Q: What does r2SCAN+U give for BaSrNiF6 (space group P-31c)?
A: The magnetisation μ0M is 0.15 T.

Q: What does r2SCAN+U give for CuMn2O5 (space group Cc)?
A: The magnetisation μ0M is 0.76 T and the spin polarization at EF is 100 %.

Q: What does DFT (r2SCAN) give for Fe5Pt4Au (space group P4/mmm)?
A: The magnetisation μ0M is 1.44 T and the spin polarization at EF is -59 %.

Task: estimate the DFT (r2SCAN) result for FePdSi (space group P4/nmm).
Answer: magnetisation μ0M 0.58 T and spin polarization at EF -62 %

Q: What does DFT (r2SCAN) give for ZrCo4Al (space group F-43m)?
A: The magnetisation μ0M is 0.80 T and the spin polarization at EF is -51 %.

Task: estimate the DFT (r2SCAN) result for BaMgRhGa2 (space group P4/mmm).
Answer: magnetisation μ0M 0.049 T and spin polarization at EF -24 %

Q: What does r2SCAN+U+rVV10 give for CrVO2Cl2 (space group Pmm2)?
A: The magnetisation μ0M is 0.36 T.

Task: estimate the DFT (r2SCAN) result for CaMnCoP2 (space group I-4m2).
Answer: magnetisation μ0M 0.27 T and spin polarization at EF 26 %

Q: What does DFT (r2SCAN) give for Zr2MnZn (space group P4/mmm)?
A: The magnetisation μ0M is 0.29 T and the spin polarization at EF is -39 %.

Task: estimate the DFT (r2SCAN) result for UB2C (space group R-3m).
Answer: magnetisation μ0M 0.18 T and spin polarization at EF 6 %

Task: estimate the DFT (r2SCAN) result for Sc3Co3Zn8 (space group Immm).
Answer: magnetisation μ0M 0.25 T and spin polarization at EF 8 %

Task: estimate the DFT (r2SCAN) result for Ti4VCo5 (space group P4/mmm).
Answer: magnetisation μ0M 0.50 T and spin polarization at EF 67 %